ZnCd2STe2 (P3m1) | r2SCAN meta-GGA | volume of the unit cell: 178.6 Å³ | number of atoms in the cell: 6